AlTaO4 in I41md, Al vacancy, in the growth that favours it most by r²SCAN with HSE06 band edges -> formation energy (EF = Eg/2) 2.20 eV
Ag2SiO3 in P212121, Sr on Ag's site, site 4a at 0.1 0.13 0.62, in equilibrium with the phases into which the crystal would decompose by r²SCAN with HSE06 band edges (remark: further charges may be stable) -> formation energy (EF = Eg/2) 1.28 eV